Calculated properties

Within r²SCAN, stannite Cu2MnSnSe4 (space group I-42m) (remark: other calculations of this phase find no net moment) is found to have a net magnetic moment of 4.92 μB per formula unit.
Within r²SCAN, Th₂NiRu (space group P2₁/m, #11) is found to have a net moment of 0.00 μB/formula unit.
ZnScGaO4 (space group R3m) was studied in HSE06, where its magnetic moment per formula unit equals 0.00 μB.
Within r2SCAN+rVV10, KPtGa₆ (space group P4/mmm, #123) is found to have a magnetic moment of 0.00 μB/formula unit.
Within GGA-PBE, RhCo2Ni (space group Pmm2) (remark: another spin order may be lower) is found to have a M_tot per f.u. of 4.88 Bohr magnetons.
Within r²SCAN, MoPt12Zn3 (space group P4/mmm) is found to have a magnetic moment of 0.55 μB per formula unit.
Within r2SCAN+rVV10, rock-salt UN (remark: in its own antiferromagnetic order) is found to have a net moment per formula unit of 0.00 μB.
ScTe2 (space group P-3m1) was studied in r²SCAN, where its total spin moment equals 0.00 μB/formula unit.
CrNi₆Sn (space group P4/mmm, #123) was studied in LDA, where its M_tot equals 1.75 μB per formula unit.
Within r2SCAN+U+rVV10, LiVCl₄ (space group P1̄, #2) is found to have a total magnetic moment of 0.00 μB/formula unit.
Within r2SCAN+rVV10, BiZnReO₇ (space group P3̄, #147) is found to have a magnetic moment of 0.00 μB per formula unit.
EuP₂O₃N₂ (space group C2, #5) was studied in r²SCAN (remark: the magnetic order is undecided), where its net moment per formula unit equals 7.00 μB.
WReS₃Te (space group P3m1, #156) was studied in r2SCAN+rVV10 (remark: another spin order may be lower), where its magnetic moment per formula unit equals 0.61 μB.
TlHoSe2 (space group R-3m) was studied in r2SCAN+rVV10 (remark: 4f moments left out), where its M_tot per f.u. equals 0.00 Bohr magnetons.
Al₄SiO₄ (space group Cmc2₁, #36) was studied in r²SCAN, where its magnetic moment equals 0.00 μB per formula unit.
Within r²SCAN, NaCuSe (space group P63/mmc) is found to have a total spin moment of 0.00 μB/formula unit.
Tl₂InVBr₆ (space group P1̄, #2) was studied in r2SCAN+U+rVV10, where its total spin moment per formula unit equals 0.00 μB.
SrCo₃B (space group Imma, #74) was studied in GAM (remark: another spin order may be lower), where its net magnetic moment equals 3.91 μB per formula unit.
Within GGA-PBEsol, Ni₇Ag (space group Fm3̄m, #225) (remark: another spin order may be lower) is found to have a net magnetic moment of 3.92 μB per formula unit.
Within r²SCAN, Nb₁₂WMn₃ (space group Fm3̄, #202) is found to have a net moment of 6.57 μB/formula unit.
Nb₃Mo₂CrC₅N (space group Cm, #8) was studied in MVS (remark: not the ground state), where its magnetic moment per formula unit equals 1.83 μB.
Lu₂Sc₆AlN₉ (space group R3̄, #148) was studied in HSE06, where its total spin moment equals 0.00 μB/formula unit.
Within r²SCAN, K₂Sc₆Se₆S₃ (space group P3̄1m, #162) is found to have a net magnetic moment of 0.00 μB per formula unit.
Within r²SCAN, YScS2 (space group P63/mmc) is found to have a M_tot per f.u. of 0.00 Bohr magnetons.